MoTa2CN2 (Pm, monoclinic)
functional: DFT (PBEsol)
unit cell volume (6 atoms): 66.93 Å³

AlB2-type titanium diboride
functional: DFT (PBEsol)
unit cell volume: 25.15 Å³
number of atoms in the cell: 3

P8S9 (R-3m)
functional: r2SCAN+D3(BJ)
unit cell volume (hexagonal axes, 51 atoms): 928.1 Å³
volume per atom: 18.20 Å³

ZnCsP (P-6m2, hexagonal)
functional: r2SCAN meta-GGA
unit cell volume (3 atoms): 84.73 Å³

AlNiCo2 (P4/mmm, tetragonal)
functional: MEAM (force field)
unit cell volume: 46.81 Å³
number of formula units Z: 1

TaCuF8 (P21212, orthorhombic)
functional: r2SCAN+rVV10
unit cell volume (20 atoms): 235.6 Å³
volume per atom: 11.78 Å³

Ag3Na2KSbP (R3m, rhombohedral)
functional: DFT (PBEsol)
unit cell volume (hexagonal axes, Z = 3): 586.0 Å³

Zn12FeMn3 (Im-3m, cubic)
functional: DFT (PBEsol)
unit cell volume: 410.5 Å³
number of formula units Z: 2